Simulation summary

Compound & Space group & System & Method & Remark & Result & experimental value \\
\hline
PuRhBi & Pnma, orthorhombic & - & r2SCAN & - & occupied Bi 6s band center relative to the Fermi level -11.40 eV; occupation n_6p per Bi atom 3.1; occupied Bi 6p band center relative to the Fermi level -3.23 eV & - \\
Ca$_{2}$InN & Cmcm, orthorhombic & - & r2SCAN & - & √⟨u_a²⟩ of Ca at 298 K 0.085 Å; √⟨u_b²⟩ of Ca at 298 K 0.089 Å; root mean square atomic displacement (Ca, ∥ c, 298 K) 0.093 Å; √⟨u_a²⟩ of In at 298 K 0.206 Å; √⟨u_b²⟩ of In at 298 K 0.112 Å; root mean square atomic displacement (In, ∥ c, 298 K) 0.097 Å & - \\
YSc$_{3}$AlN$_{5}$ & Imm2, orthorhombic & - & BEEF-vdW & - & ΔH$_{f}$ -1.58 eV/atom & - \\
Y2IrPd & P4/mmm & - & r2SCAN & - & spectral reflectance R(λ) at 450 nm 37 %; spectral reflectance R(λ) at 550 nm 42 %; spectral reflectance R(λ) at 633 nm 56 %; spectral reflectance R(λ) at 650 nm 59 % & - \\
Hf$_{6}$RuBi$_{2}$ & P$\bar{6}$2m, hexagonal & - & r2SCAN & - & unscreened Drude ħω_p 3.25 eV; minimum Drude plasma frequency over polarization directions 1.81 eV; lowest volume plasmon energy E$_{p}$ 18.01 eV; solar absorptance of an opaque sample 45 %; luminous transmittance of a 10 nm thick film 22 %; hyperbolic bandwidth 0.00 eV & - \\
CuFe$_{2}$H$_{2}$As$_{2}$O$_{10}$ & P$\bar{1}$, triclinic & - & r²SCAN+U & - & ΔH$_{f}$ -1.33 eV/atom & - \\
NbMn$_{2}$ Laves phase & - & - & r2SCAN & - & unscreened plasma frequency 1.96 eV; Fermi velocity v$_{F}$ (rms) 1.69 ×10⁵ m/s; bulk resistivity × electron mean free path 23.9 ×10⁻¹⁶ Ω m²; lowest plasma frequency ω$_{p}$ 1.86 eV; ω$_{p}$,max 2.15 eV; best-axis ρλ 20.0 ×10⁻¹⁶ Ω m² & - \\
Na$_{5}$Ho$_{4}$Si$_{4}$O$_{16}$F & I$\bar{4}$, tetragonal & - & r2SCAN & - & Pugh's ratio B/G 2.12; longitudinal sound velocity 6.03 km s⁻¹; sound velocity v$_{T}$ (shear mode) 3.24 km s⁻¹; Debye velocity 3.62 km s⁻¹; characteristic Debye temperature Θ 473 K; minimum phonon thermal conductivity 1.3 W m⁻¹ K⁻¹ & - \\
hafnium triselenide & P2$_{1}$/m, monoclinic & substitutional W on the Se site (site 1 of 3), 1 in 24 & OFR2 & doubtful: it includes the strain energy of another functional's geometry & substitution energy 1.64 eV & - \\
Sc$_{9}$Hf$_{2}$Zr & Immm, orthorhombic & -0.75% uniaxial strain along [010] & SevenNet-0 (machine-learned potential) & - & lowest ω$_{opt}$(Γ) (< 0 if imaginary) 48.68 cm⁻¹ & - \\
CoGa$_{2}$TiO$_{6}$ & R3, rhombohedral & - & r²SCAN+U & - & AFM–PM transition temperature T$_{N}$ 5.3 K; mean-field critical temperature 6.7 K; θ$_{CW}$ -1.6 K; magnon bandwidth W 1.4 meV; maximum magnon propagation speed 0.49 km s⁻¹; lowest magnon velocity 0.37 km s⁻¹ & - \\
Rb$_{2}$ZnAsH & P2$_{1}$/m, monoclinic & - & r²SCAN+rVV10 & - & occupation n_4p per Rb atom 6.0; barycentre of the filled part of the Rb 4p band referenced to the valence band edge E$_{v}$ -11.63 eV; occupation n_3d per Zn atom 10; barycentre of the filled part of the Zn 3d band referenced to the valence band edge E$_{v}$ -6.59 eV; occupation n_4s per As atom 1.8; barycentre of the filled part of the As 4s band referenced to the valence band edge E$_{v}$ -9.32 eV & - \\
ferric oxide & Imma, orthorhombic & - & HSE06 & - & mass density 4.85 g/cc; formation energy with respect to competing phases 21 meV atom⁻¹ & Fe2O3 (hematite, R-3c): density 5.26 g/cm³ (from specific gravity) \\
Nb$_{2}$FeSi$_{3}$ & P6$_{3}$/mmc, hexagonal & 57Fe Mössbauer resonance & r2SCAN & - & δ(Fe) relative to α-Fe 0.15 mm/s; QS(Fe) -0.70 mm/s; main component V$_{zz}$ of the EFG tensor at Fe -4.20 ×10²¹ V/m²; electric field gradient asymmetry η at the iron nucleus 0.00 & - \\
RhGeF$_{6}$ & P$\bar{1}$, triclinic & - & r2SCAN & - & Ge–F nearest-neighbor distance 1.76 Å; Rh–F nearest-neighbor distance 2.05 Å & - \\
ScNiAs & P6$_{3}$mc, hexagonal & - & r2SCAN & - & abs(C$_{Q}$) for Ni 3.87 MHz; highest nuclear quadrupole resonance frequency of nickel 1.93 MHz; main component V$_{zz}$ of the EFG tensor at As 5.28 ×10²¹ V/m²; electric field gradient asymmetry η at the arsenic nucleus 0.00; abs(C$_{Q}$) for As 39.7 MHz; highest nuclear quadrupole resonance frequency of arsenic 19.9 MHz & - \\